crystal; symmetry; system; functional; remark; result
ScUTe3 (scandium uranium telluride); Cmcm; -; r²SCAN+rVV10; -; "nearest-neighbour Sc–Te distance 2.83 angstrom; nearest-neighbour U–Te distance 3.14 angstrom"
K4ZnAs2 (potassium zinc arsenide); R-3m; -; r²SCAN+rVV10; -; E_f -0.57 eV atom⁻¹
Pb5Mg2Se2Te5; R3m; +1% biaxial strain in the (0001) plane; HSE06; -; calculated band-gap energy 0.93 eV
CaNb3O6 (calcium niobium oxide); Immm; -; r²SCAN, with a core hole; -; "mean O 1s BE (with core hole) 531.00 eV; site-to-site spread in O 1s binding energy (max − min) 0.31 eV"
YAg8Al4 intermetallic; I4/mmm; -; r2SCAN; -; density of states at the Fermi level 0.31 per eV per atom
SrPt2Ga3 intermetallic; P6/mmm; -; HSE06; -; calculated band-gap energy 0.00 eV
Ti6CoNi2 intermetallic; Amm2; -; r2SCAN; -; "reflectance trough wavelength 670 nm; reflectivity at the bottom of the spectral dip 51 %"
hexagonal Ta2AlC(0001)/β-In2S3(001) stack; -; -; r²SCAN+rVV10 with HSE06 band edges; this method failed a lab check: a barrier's change between two metals on one substrate; "n-SBH 0.16 eV; p-SBH 1.77 eV"